DFT results

According to AM05, BaPd$_{3}$Ga$_{2}$ (P6/mmm) has a unit-cell volume (6 atoms) of 113.0 Å³.

At the rSCAN level, ZrAs (Fm-3m) shows a volume of the conventional unit cell of 162.2 Å³ and a number of atoms in the cell of 8.

At the DFT (LDA) level, PbBi2SnO6 (R3) shows a unit cell volume (hexagonal axes, 30 atoms) of 452.5 Å³ and a volume per atom of 15.08 Å³.

According to DFT-r2SCAN, Ag$_{3}$CuPd$_{3}$O$_{8}$ (C2/m) has a volume of the unit cell (30 atoms) of 411.3 Å³.

At the r2SCAN+rVV10 level, Ag$_{16}$InGa$_{8}$Al$_{7}$Te$_{32}$ (I$\bar{4}$) shows a unit cell volume of 3898 Å³, a number of formula units Z of 2 and a volume per atom of 30.45 Å³.

According to GFN1-xTB (tight binding), GaAl$_{5}$As$_{6}$ (P3m1) has a volume of the conventional unit cell (12 atoms) of 264.6 Å³ and a volume per atom of 22.05 Å³.

According to DFT-r2SCAN, Eu$_{3}$Ga$_{4}$Si$_{2}$ (P$\bar{6}$2m) has a cell volume V (9 atoms) of 204.1 Å³.

According to DFT-PBEsol, Ni$_{3}$Cd (I4/mmm) has a unit cell volume (16 atoms) of 198.2 Å³ and a volume per atom of 12.39 Å³.

At the rVV10 level, ScSnGeSbS$_{5}$ (P3m1) shows a volume of the conventional unit cell of 209.2 Å³ and a number of atoms in the cell of 9.

According to DFT-r2SCAN, LaMn2P2 (I4/mmm) has a volume of the conventional unit cell of 185.4 Å³ and a number of atoms in the cell of 10.

At the r2SCAN+SOC level, Ti5WGe2Si2 (Cmmm) shows a unit cell volume (20 atoms) of 305.8 Å³.

According to r2SCAN+rVV10, CeYBr$_{5}$ (P2$_{1}$/m) has a volume of the unit cell (Z = 2) of 420.0 Å³.

According to DFT-r2SCAN, ordered Cs$_{0.5}$K$_{0.5}$CdCl$_{2}$Br (I4/mmm) has a unit cell volume (20 atoms) of 603.8 Å³.

At the MACE-MPA-0 (machine-learned potential) level, WMoIrAg (Pmm2) shows a cell volume of 125.9 Å³ and a number of atoms in the cell of 8.

At the DFT-PBEsol level, LiSnAs (R$\bar{3}$m) shows a unit cell volume (hexagonal axes) of 392.2 Å³ and a number of formula units Z of 6.

At the DFT-r2SCAN level, Ti$_{4}$Al$_{2}$CN (P$\bar{3}$m1) shows a volume of the conventional unit cell (Z = 1) of 107.7 Å³ and a volume per atom of 13.46 Å³.

According to DFT-r2SCAN, ZrTi4N2 (R-3m) has a unit-cell volume (hexagonal axes, 21 atoms) of 292.5 Å³.

According to DFT (LDA), simple cubic germanium has a cell volume V (1 atom) of 18.46 Å³ and a volume per atom of 18.46 Å³.

At the DFT-PBEsol level, AgCuIn$_{2}$Te$_{4}$ (I$\bar{4}$) shows a unit cell volume (16 atoms) of 500.1 Å³.

At the DFT-r2SCAN level, Sc$_{2}$CoZn (P4/mmm) shows a cell volume V of 68.52 Å³ and a number of formula units Z of 1.

At the BLYP level, NaScCdH6 (P-6) shows a unit cell volume of 97.09 Å³ and a number of atoms in the cell of 9.

According to DFT (LDA), rock-salt gallium(III) antimonide has a volume of the unit cell of 179.7 Å³ and a number of formula units Z of 4.

At the r2SCAN+D4 level, SbCl$_{3}$F$_{6}$ (P2/c) shows a volume of the unit cell of 350.2 Å³ and a number of atoms in the cell of 20.

At the DFT-PBEsol level, fergusonite YNbO4 (C2/c) shows a volume of the conventional unit cell of 289.6 Å³ and a number of formula units Z of 4.

At the PET-OMat-S (machine-learned potential) level, Zr2VTe4 (C2/m) shows a volume of the unit cell of 365.4 Å³ and a number of formula units Z of 2.

At the DFT-PBEsol level, Nb5Co (P2/m) shows a volume of the unit cell of 97.38 Å³, a number of formula units Z of 1 and a volume per atom of 16.23 Å³.

According to DFT-r2SCAN, SrLa$_{3}$Au$_{4}$ (P4/mmm) has a volume of the conventional unit cell of 215.8 Å³, a number of atoms in the cell of 8 and a volume per atom of 26.97 Å³.

According to DFT-PBEsol, CsAg2Br3 (Cmcm) has a cell volume V of 791.7 Å³, a number of atoms in the cell of 24 and a volume per atom of 32.99 Å³.

At the r2SCAN+rVV10 level, Y$_{2}$Th$_{6}$C (I4/mmm) shows a unit cell volume (18 atoms) of 532.1 Å³.

At the DFT-PBE level, silver(I) iodate (AgIO$_{3}$) (P6$_{3}$) shows a unit cell volume (Z = 2) of 179.8 Å³.

According to PET-OMAD-S (machine-learned potential), VZnAl2 (I-4m2) has a cell volume V of 112.7 Å³ and a number of atoms in the cell of 8.

According to DFT-HSE06, RbNa$_{2}$MnO$_{4}$ (I$\bar{4}$) has a cell volume of 273.3 Å³ and a number of formula units Z of 2.